Computed values

[r2SCAN + SOC] Na₂WS₄ (I4̄2m): spin-orbit-induced spin splitting in the valence band = 0.00 meV, conduction-electron spin splitting = 0.00 meV
[PBEsol] Mg₄PdZn₂ (R3̄m), Pb_{Mg} defect (7-fold site), 1 out of 16: N(E) within ~0.4 eV of EF = 0.332 states/eV per atom
[r2SCAN] LaCuZn2 (Cmcm): ħω_p = 3.49 eV, root-mean-square Fermi velocity = 4.68 ×10⁵ m/s, bulk resistivity × electron mean free path = 20.2 ×10⁻¹⁶ Ω m², smallest intraband plasma frequency = 3.26 eV, plasma frequency along the direction where it is highest = 3.89 eV, ρ × λ (best axis) = 17.8 ×10⁻¹⁶ Ω m²
[r2SCAN+rVV10] Tl(0001) on ZnO(10−10) (wurtzite structure) (remark: this method failed a lab check: a work of adhesion's change between two substrates): separation work = 0.79 J/m², work of adhesion (capped at twice the metal surface energy) = 0.79 J/m²
[HSE06] β-NaFeO2-type magnesium silicon nitride, Siᵢ defect: (+2/+1) double donor level above the valence band = 3.23 eV, (+2/+1) double donor level below the conduction band = 2.30 eV, (+1/0) donor level above the valence band = 3.29 eV, (+1/0) donor level below the conduction band = 2.24 eV
[r2SCAN] Nb₃Si₁.₅B₀.₅ (P4/mbm), substitutionally disordered alloy: formation energy per atom = -0.67 eV atom⁻¹
[r2SCAN] BaPdMoO₆ (P312), absolute temperature 300 K: cutoff frequency for 50% of the phonon heat transport in 100 nm grains = 61 1/cm, cutoff frequency for 90% of the phonon heat transport in 100 nm grains = 258 1/cm
[HSE06] amorphous O₀.₆₆₆₇Si₀.₃₃₃₃, S_{O} defect, mean of the individual site values (remark: this method missed its lab check; a learned potential made the glass; HSE06 spreads holes too much in silica; only 1 of 6 sites gave a value): vertical transition level (+1 → +2) relative to the valence band maximum = -0.45 eV, vertical charge transition level below the CBM, charge +1 to +2 = 7.89 eV
[r2SCAN with HSE06 band edges] Ca₆GaN₅ (P6₃/mcm), Nᵢ defect, under the most favorable growth conditions for the defect (remark: further charges may be stable): defect formation energy at the valence band maximum (q = -3) = 7.37 eV
[r2SCAN+rVV10] SiO₂ (100) [I4̄2d]/tetragonal TiAl (101) (remark: an idealized interface; this method failed its lab check): inverse interface capacitance (electronic response only) = -2.7 m²/F, frozen-ion interfacial contribution to the equivalent oxide thickness = -0.9 angstrom
[HSE06] PNF₂ (Cmc2₁), F(1s) photoemission peak: binding energy relative to the valence band maximum = 683.72 eV
[DD-r2SCANH with spin-orbit coupling] TeBr (C2/m): theoretical Eg = 1.28 eV